Computed values

cubic Ba2LaBiO6 [Fm-3m] by r2SCAN meta-GGA (remark: the crystal is unstable) → ΔE for O2 release 2.94 eV per molecule
Na2Li2PbO4 [Cmcm] by r2SCAN meta-GGA (remark: the crystal is unstable) → ΔE for O2 release 1.77 eV per molecule
Ba2FeO4 [C2/m] by r2SCAN meta-GGA (remark: the crystal is unstable) → ΔE for O2 release 2.99 eV per molecule
scheelite-type SrCrO4 by r2SCAN meta-GGA (remark: the crystal is unstable) → ΔE for O2 release 3.54 eV per molecule
orthorhombic TlInO2Cl2 [Pmm2], species: O2, start: crystal by r²SCAN+rVV10 (remark: the crystal is unstable) → ΔE for O2 release -0.64 eV per molecule
double perovskite Ba2MgOsO6 by r2SCAN meta-GGA → ΔE for O2 release 5.07 eV per molecule, mass loss as O2 in the first decomposition step 1.4 %
orthorhombic Sr2NdFeO5 [Ima2] by r²SCAN+U (remark: the crystal is unstable) → ΔE for O2 release 6.07 eV per molecule
tetragonal Ra3PbO5 [I4/mcm] by r2SCAN meta-GGA (remark: the crystal is unstable) → ΔE for O2 release 2.34 eV per molecule